Computed values

r2SCAN's bands fitted to HSE06's (with spin-orbit coupling) run on lithium magnesium hafnium sulfide (Li2MgHfS4) [I-4m2] finished: band gap of the bands used, in HSE06 with spin-orbit coupling = 1.70 eV
r2SCAN's bands fitted to HSE06's (with spin-orbit coupling) run on defect chalcopyrite CdAl2Se4 [I-4] finished: band gap of the bands used, in HSE06 with spin-orbit coupling = 3.00 eV
r2SCAN's bands fitted to HSE06's (with spin-orbit coupling) run on Sr2SiS4 [P21], temperature: 600, bands: hse06, carriers: holes, doping: 19 finished: band gap of the bands used, in HSE06 with spin-orbit coupling = 3.98 eV
r2SCAN's bands fitted to HSE06's (with spin-orbit coupling) run on barium copper tin telluride (BaCu2SnTe4) [P3121], temperature: 600, bands: hse06, carriers: electrons, doping: 19 finished: band gap of the bands used, in HSE06 with spin-orbit coupling = 0.74 eV
r2SCAN's bands fitted to HSE06's (with spin-orbit coupling) run on LaCuTeSe [P21/c] finished: band gap of the bands used, in HSE06 with spin-orbit coupling = 0.81 eV
r2SCAN's bands fitted to HSE06's (with spin-orbit coupling) run on PbSiO3 [R-3] finished: band gap of the bands used, in HSE06 with spin-orbit coupling = 3.22 eV
r2SCAN's bands fitted to HSE06's (with spin-orbit coupling) run on zinc-blende BeTe, temperature: 600, bands: hse06, carriers: electrons, doping: 19 finished: band gap of the bands used, in HSE06 with spin-orbit coupling = 2.36 eV
r2SCAN's bands fitted to HSE06's (with spin-orbit coupling) run on ordered CdSnSb0.5P1.5 [C2] finished: band gap of the bands used, in HSE06 with spin-orbit coupling = 0.79 eV
r2SCAN's bands fitted to HSE06's (with spin-orbit coupling) run on BiRhSe [P213], temperature: 600, bands: hse06, carriers: electrons, doping: 19 finished: band gap of the bands used, in HSE06 with spin-orbit coupling = 0.55 eV